Computed values

r2SCAN+rVV10 run on Ba1 Pd1 Se3 Y1 (space group Pnma) finished: principal component of the electric field gradient at the barium site = 3.49 ×10²¹ V/m², barium electric field gradient (EFG) asymmetry parameter = 0.84, magnitude of C_Q(Ba) = 19.9 MHz, highest-frequency Ba NQR line = 11.1 MHz, principal component of the electric field gradient at the yttrium site = 1.92 ×10²¹ V/m², yttrium electric field gradient (EFG) asymmetry parameter = 0.58
r2SCAN+U run on BaAgCoF6 (space group P1) finished: principal component of the electric field gradient at the cobalt site = 19.7 ×10²¹ V/m², cobalt electric field gradient (EFG) asymmetry parameter = 0.08, magnitude of C_Q(Co) = 200 MHz, highest-frequency Co NQR line = 42.9 MHz
r2SCAN+U run on F6 Ni1 Pb1 Rb2 (space group Fm-3m) finished: principal component of the electric field gradient at the rubidium site = 0.00 ×10²¹ V/m², principal component of the electric field gradient at the lead site = -0.123 ×10²¹ V/m², lead electric field gradient (EFG) asymmetry parameter = 0.00, principal component of the electric field gradient at the nickel site = 0.00 ×10²¹ V/m², principal component of the electric field gradient at the fluorine site = 7.00 ×10²¹ V/m², fluorine electric field gradient (EFG) asymmetry parameter = 0.00
r2SCAN+U run on Co1 Cu2 F6 (space group P-1) finished: principal component of the electric field gradient at the cobalt site = 8.47 ×10²¹ V/m², cobalt electric field gradient (EFG) asymmetry parameter = 0.41, magnitude of C_Q(Co) = 86.0 MHz, highest-frequency Co NQR line = 18.1 MHz
r2SCAN meta-GGA run on La2 P4 Si1 (space group P2₁/m) finished: principal component of the electric field gradient at the silicon site = 2.75 ×10²¹ V/m², silicon electric field gradient (EFG) asymmetry parameter = 0.35
r2SCAN meta-GGA run on Ac1 I1 O6 Zn1 (space group P312) finished: principal component of the electric field gradient at the iodine site = 0.42 ×10²¹ V/m², iodine electric field gradient (EFG) asymmetry parameter = 0.00, magnitude of C_Q(I) = 6.98 MHz, highest-frequency I NQR line = 2.10 MHz, principal component of the electric field gradient at the oxygen site = 13.7 ×10²¹ V/m², oxygen electric field gradient (EFG) asymmetry parameter = 0.24
r2SCAN meta-GGA run on C1 N6 Sc1 Si4 Y1 (space group P6₃mc) finished: principal component of the electric field gradient at the carbon site = 0.041 ×10²¹ V/m², carbon electric field gradient (EFG) asymmetry parameter = 0.00
r2SCAN meta-GGA run on Ni1 Sc3 Te2 Y3 (space group P-62m) finished: principal component of the electric field gradient at the yttrium site = 5.22 ×10²¹ V/m², yttrium electric field gradient (EFG) asymmetry parameter = 0.84, principal component of the electric field gradient at the scandium site = -1.56 ×10²¹ V/m², scandium electric field gradient (EFG) asymmetry parameter = 0.49, magnitude of C_Q(Sc) = 8.32 MHz, highest-frequency Sc NQR line = 1.74 MHz
r2SCAN meta-GGA run on Ca1 O4 Zn3 (space group Amm2) finished: principal component of the electric field gradient at the calcium site = -2.81 ×10²¹ V/m², calcium electric field gradient (EFG) asymmetry parameter = 0.10, magnitude of C_Q(Ca) = 2.77 MHz, highest-frequency Ca NQR line = 0.593 MHz
r2SCAN meta-GGA run on Ge2 Mn6 Sn4 Y1 (space group P6/mmm) finished: principal component of the electric field gradient at the yttrium site = -0.95 ×10²¹ V/m², yttrium electric field gradient (EFG) asymmetry parameter = 0.05, principal component of the electric field gradient at the manganese site = -3.68 ×10²¹ V/m², manganese electric field gradient (EFG) asymmetry parameter = 0.66, magnitude of C_Q(Mn) = 29.3 MHz, highest-frequency Mn NQR line = 8.21 MHz
r2SCAN meta-GGA run on Ge3 Hf1 Ru3 Sc2 (space group Amm2) finished: principal component of the electric field gradient at the scandium site = -1.17 ×10²¹ V/m², scandium electric field gradient (EFG) asymmetry parameter = 0.53, magnitude of C_Q(Sc) = 6.22 MHz, highest-frequency Sc NQR line = 1.29 MHz, principal component of the electric field gradient at the hafnium site = -6.61 ×10²¹ V/m², hafnium electric field gradient (EFG) asymmetry parameter = 0.37
r2SCAN meta-GGA run on Ir1 Ni2 W1 (space group I-4m2) finished: principal component of the electric field gradient at the tungsten site = -6.00 ×10²¹ V/m², tungsten electric field gradient (EFG) asymmetry parameter = 0.00
r2SCAN+rVV10 run on Cs4TlSbCl12 (space group I41/amd) finished: principal component of the electric field gradient at the antimony site = 0.196 ×10²¹ V/m², antimony electric field gradient (EFG) asymmetry parameter = 0.00, magnitude of C_Q(Sb) = 2.57 MHz, highest-frequency Sb NQR line = 0.772 MHz
r2SCAN meta-GGA run on Ca1 Pb1 Zn1 (space group P6₃/mmc) finished: principal component of the electric field gradient at the calcium site = 0.21 ×10²¹ V/m², calcium electric field gradient (EFG) asymmetry parameter = 0.00, magnitude of C_Q(Ca) = 0.204 MHz, highest-frequency Ca NQR line = 0.044 MHz, principal component of the electric field gradient at the zinc site = 7.82 ×10²¹ V/m², zinc electric field gradient (EFG) asymmetry parameter = 0.00